According to r2SCAN meta-GGA, Ta4Pt2C in Fd-3m has a field gradient Vzz (C) of 0.20 ×10²¹ V/m² and a field gradient's asymmetry (C) of 0.00.

At the r2SCAN meta-GGA level, PdF2-type F2Zn shows a field gradient Vzz (Zn) of 3.75 ×10²¹ V/m², a field gradient's asymmetry (Zn) of 0.00, a quadrupole coupling size (Zn) of 11.1 MHz, a highest NQR line (Zn) of 3.32 MHz, a field gradient Vzz (F) of -8.38 ×10²¹ V/m² and a field gradient's asymmetry (F) of 0.00.

At the r2SCAN meta-GGA level, Mn3Ni7Ge2 in I4/mmm shows a field gradient Vzz (Ge) of 2.71 ×10²¹ V/m², a field gradient's asymmetry (Ge) of 0.00, a quadrupole coupling size (Ge) of 12.9 MHz and a highest NQR line (Ge) of 2.14 MHz.

At the r2SCAN meta-GGA level, InNb4Rh5 in No. 123 shows a field gradient Vzz (In) of -3.32 ×10²¹ V/m², a field gradient's asymmetry (In) of 0.00, a quadrupole coupling size (In) of 61.9 MHz and a highest NQR line (In) of 10.3 MHz.

According to r2SCAN+U, BaFe4InO7 in No. 4 has a field gradient Vzz (Ba) of -5.50 ×10²¹ V/m², a field gradient's asymmetry (Ba) of 0.65, a quadrupole coupling size (Ba) of 31.4 MHz, a highest NQR line (Ba) of 16.8 MHz, a field gradient Vzz (In) of 2.77 ×10²¹ V/m² and a field gradient's asymmetry (In) of 0.32.

At the r2SCAN meta-GGA level, CdCu2S2Se2Sn in No. 42 shows a field gradient Vzz (Sn) of 2.07 ×10²¹ V/m², a field gradient's asymmetry (Sn) of 0.19, a field gradient Vzz (Se) of 25.4 ×10²¹ V/m², a field gradient's asymmetry (Se) of 0.43, a field gradient Vzz (S) of 9.81 ×10²¹ V/m² and a field gradient's asymmetry (S) of 0.06.

At the r2SCAN+U level, Ag7CuF12 in No. 2 shows a field gradient Vzz (Cu) of -19.9 ×10²¹ V/m², a field gradient's asymmetry (Cu) of 0.23, a quadrupole coupling size (Cu) of 106 MHz and a highest NQR line (Cu) of 53.3 MHz.

According to r2SCAN meta-GGA, CaIn2Pt4Y in No. 187 has a field gradient Vzz (In) of 15.6 ×10²¹ V/m², a field gradient's asymmetry (In) of 0.00, a quadrupole coupling size (In) of 292 MHz and a highest NQR line (In) of 48.6 MHz.

At the r2SCAN+rVV10 level, C12H18N4Se2 in C2/c shows a field gradient Vzz (Se) of 55.6 ×10²¹ V/m² and a field gradient's asymmetry (Se) of 0.33.

At the r2SCAN meta-GGA level, Pt5SiSn in No. 123 shows a field gradient Vzz (Sn) of 3.23 ×10²¹ V/m², a field gradient's asymmetry (Sn) of 0.00 and a field gradient's asymmetry (Si) of 0.00.

At the r2SCAN meta-GGA level, Ga2InSn2 in No. 127 shows a field gradient Vzz (In) of -3.49 ×10²¹ V/m², a field gradient's asymmetry (In) of 0.00, a quadrupole coupling size (In) of 65.2 MHz, a highest NQR line (In) of 10.9 MHz, a field gradient Vzz (Ga) of 1.98 ×10²¹ V/m² and a field gradient's asymmetry (Ga) of 0.77.

According to r2SCAN meta-GGA, Zr5Rh6Zn in Immm has a field gradient Vzz (Zn) of 0.83 ×10²¹ V/m², a field gradient's asymmetry (Zn) of 0.38, a quadrupole coupling size (Zn) of 2.45 MHz and a highest NQR line (Zn) of 0.715 MHz.